First-principles data

## PaLiNaS$_{3}$ [P2$_{1}$/m, #11]
r2SCAN results
theoretical bandgap energy: 0.63 eV

## xenon (Xe) [P6$_{3}$/mmc, #194]
rev-vdW-DF2 results
theoretical bandgap energy: 6.00 eV
measured: Xe (solid): band gap 9.3 eV (direct)

## strontium tungstate (SrWO$_{4}$) [P2/c, #13]
HSE06 results
theoretical bandgap energy: 4.69 eV

## Ta$_{4}$SrO$_{11}$ [P6$_{3}$22, #182], -1% uniaxial strain along [1-100]
HSE06 results
theoretical bandgap energy: 5.04 eV

## C$_{3}$H$_{5}$N$_{9}$ [P-1, #2], -1% biaxial strain in the (001) plane
r2SCAN results
theoretical bandgap energy: 3.60 eV

## WKO$_{3}$F [P-6, #174]
r2SCAN results
theoretical bandgap energy: 3.55 eV

## V$_{2}$O$_{3}$F$_{3}$ [P1, #1]
HSE06 results
theoretical bandgap energy: 2.85 eV

## Nb$_{6}$YKF$_{18}$ [R3, #146]
HSE06 results
theoretical bandgap energy: 2.23 eV